Calculated properties

DFT (r2SCAN) gives Sr2PdPt3Sn4 (P-4m2) a 400–700 nm absorption cross section per volume of a sphere in water in the small-particle limit of 32 μm²/μm³ and a 700–1350 nm absorption cross section per volume of a sphere in water in the small-particle limit of 5.1 μm²/μm³.
r2SCAN+rVV10 gives C12H12N2Te2 (P-1) (+1.5% uniaxial strain along [001]) an electron band mass of 1.15 m_0.
OFR2 gives Ca4Ni4Si3Ge (R3) (+3% biaxial strain in the (0001) plane) a density of states N(E) averaged over approximately EF ± 0.4 eV of 0.400 states/eV per atom.
DFT (r2SCAN) predicts that Ra2YbRuO6 (Fm-3m) has a Ru–O nearest-neighbor distance of 1.97 Å, an Yb–O nearest-neighbor distance of 2.22 Å and a Ra–O nearest-neighbor distance of 2.97 Å.
DFT (r2SCAN) gives La4RuAg (F-43m) an unscreened free-electron (Drude) plasma energy of 1.21 eV, a lowest bulk plasmon energy of 10.13 eV, a LSPR quality factor −ε′/ε″ (λ = 633 nm) of 0.29, an opaque-surface solar absorptance α_sol of 36 %, a fraction of daylight transmitted by a 10-nm-thick film of 23 % and an average interband contribution to Im(ε) in the 800–2500 nm range of 57.
r2SCAN + spin-orbit coupling gives AcCrO4Cl (C2/m) a hole-band spin splitting of 0.00 meV, a valence-band spin-splitting coefficient α of 0.00 eV Å, a spin-splitting energy ΔE (CB) of 0.00 meV and a k-linear conduction-band spin-splitting coefficient of 0.00 eV Å.
a model fitted to full electron-phonon transport (PBEsol, on bands fitted to HSE06's, with spin-orbit coupling) predicts that B3 aluminum monophosphide has a maximum p-type power factor of 26 μW/(cm K²).
DFT (r2SCAN) gives AgCuAl2O4 (P-6m2) (at 600 K) a lattice thermal conductivity of 17 W/(m·K), a lattice thermal conductivity κ_pure of isotopically pure material of 17 W/(m·K), a lattice thermal conductivity κL for 100 nm grains of 13 W/(m·K), a lattice thermal diffusivity αL of 4.8 mm²/s, a volumetric heat capacity at constant volume of 3.61 MJ/(m³ K) and a heat-capacity-weighted anharmonic linewidth-to-frequency ratio in percent of 2.8.
DFT-PBEsol gives V3Al (Pm-3n) a mean atomic volume of 13.4 Å³ per atom.
DFT (r2SCAN) predicts that La2Au3InAl4 (P-4m2) has a mean Bader basin volume V_Bader of La of 22.9 Å3, a mean Bader basin volume V_Bader of Au of 33.4 Å3, a mean Bader basin volume V_Bader of In of 25.8 Å3 and a mean Bader basin volume V_Bader of Al of 10.4 Å3.
r2SCAN + spin-orbit coupling gives free holes in potassium dimesoperiodate (P6_3/mmc) (remark: The holes are so heavy that they may hop rather than move in bands, which the calculation assumes) a S at carrier concentration 1e+18 cm⁻³ and T = 900 K of 762 uV/K, a S at carrier concentration 1e+19 cm⁻³ and T = 900 K of 563 uV/K, a S at carrier concentration 1e+20 cm⁻³ and T = 900 K of 365 uV/K and a S at carrier concentration 1e+21 cm⁻³ and T = 900 K of 163 uV/K.
DFT (r2SCAN) gives Nb6MoNi (I4/mmm) a size of the Ni NMR quadrupolar coupling CQ of 8.48 MHz and a highest-frequency Ni NQR line of 4.24 MHz.
DFT (r2SCAN) gives BaRuZn3 (Pm-3m) an average partial charge on barium by Bader partitioning of 1.30 e, an average partial charge on ruthenium by Bader partitioning of -0.93 e and an average partial charge on zinc by Bader partitioning of -0.13 e.
DFT (r2SCAN) gives Zr2TiNi3PdAs4 (Pm) a Ni–As nearest-neighbor distance of 2.33 Å, a Pd–As nearest-neighbor distance of 2.47 Å, a Zr–As nearest-neighbor distance of 2.60 Å and a Ti–As nearest-neighbor distance of 2.66 Å.
DFT (r2SCAN) predicts that Sr5NpN5 (C2) has a net spin moment of 0.00 Bohr magnetons per atom.
r2SCAN+rVV10 predicts that Au2SbS2 (C2/m) has a high-frequency edge of the phonon DOS of 363 cm^-1, a DOS-weighted average phonon frequency ωav of 164 cm^-1, a Debye temp. (from avg. phonon frequency) of 314 K, a maximum phonon gap of 70 cm^-1, a zero-point vibrational energy of 30.5 meV per atom and a mass-specific isochoric heat capacity at 298 K of 0.199 J g⁻¹ K⁻¹.
DFT (r2SCAN) gives La2GaSn2 (C2/m) an average partial charge on lanthanum by Bader partitioning of 1.38 e, an average partial charge on gallium by Bader partitioning of -0.61 e and an average partial charge on tin by Bader partitioning of -1.08 e.
DFT (r2SCAN) predicts that Y3Rh4In7 (C2/m) has an ε2 at 3 eV excluding the intraband (Drude) term of 9.5 and an ε2 at 5 eV excluding the intraband (Drude) term of 7.1.
r2SCAN+rVV10 gives Li2Tl3InI6 (C2/m) an energy above hull (E_hull) of 44 meV per atom, an E_coh per atom of 2.67 eV atom⁻¹, a mass per unit volume of 5.71 g/cc and an E_form (SOC) of -0.812 eV atom⁻¹.
perturbation theory (r2SCAN) predicts that Cs2NaPd3IrTe6 (R-3m) (temperature: 300, bands: hse06, carriers: holes, doping: 19) has an ε∞ used in AMSET of 10.6.
DFT (r2SCAN) predicts that the (111) surface of rock-salt ZrN (Fm-3m) (ending in half a plane of Zr over N) has an average surface stress (fxx + fyy)/2 (positive in tension) of 0.5 N/m.
DFT (r2SCAN) gives ordered Ta0.25Nb0.75 (Fm-3m) a bulk elastic modulus of 182 GPa.
hybrid DFT (HSE06) gives La3AsS (P2_1/m) a computed VBM–CBM gap of 0.00 eV.
DFT (r2SCAN) gives MnZn8 (I4/mmm) a bulk elastic modulus of 91 GPa.
HSE06+D3 gives a 2D sheet of ordered GaSe0.5S0.5 (Cm) (1 layer) an energy of cleavage of 0.19 J/m².
DFT (r2SCAN) predicts that Ca2RhIr3Ga4 (P-4m2) has a reflectance at 450 nm of 58 %, a reflectance at 550 nm of 61 %, a reflectance at 633 nm of 61 % and a reflectance at 650 nm of 61 %.
DFT (r2SCAN) predicts that NbWMo14 (P4/mmm) has a distance between nearest molybdenum atoms of 2.72 Å, a W–Mo nearest-neighbor distance of 2.73 Å and a Nb–Mo nearest-neighbor distance of 2.75 Å.
DFT (r2SCAN) predicts that Zn on AlGaN2(000-1) has an interfacial energy of 1.51 J/m².
r2SCAN+rVV10 predicts that MnSiS4 (C2/m) has a G of 29.3 GPa, a modulus of elasticity in tension of 71.3 GPa, a lateral contraction ratio ν of 0.22, a mass per unit volume of 3.19 g/cc, a bulk modulus of 27.9 GPa and a universal anisotropy index (5G_V/GR + KV/KR − 6) of 8.0.
r2SCAN+rVV10 shifted to the HSE06 gap gives Na4GaBr5 (C2/m) an index of refraction for b-polarized light (589 nm) of 1.89, a refractive index at 589 nm nearly parallel to a* of 1.90 and a n(589 nm) at 9° from c of 1.91.
hybrid DFT (HSE06) predicts that AgBIF4 (C2/m) has a computed VBM–CBM gap of 0.84 eV.
r2SCAN + spin-orbit coupling predicts that free holes in rock salt scandium monoarsenide (remark: The undoped crystal's own electrons and holes change the coefficient by 10 μV/K or more up to 10²¹ per cm³ at 300 K, up to 10²¹ at 600 K and up to 10²¹ at 900 K, and the second set's often at heavier doping and lower temperature too. Those values, of which some even have their sign reversed, hang on the overlap, and on giving electrons and holes the same relaxation time. r2SCAN can close a real gap. HSE06 gives these bands no gap) has a maximum power factor per unit relaxation time (PF/τ) at 600 K of 0.0021 ×10¹⁰ W/(m K² s) and a maximum power factor per unit relaxation time (PF/τ) at 900 K of 0.050 ×10¹⁰ W/(m K² s).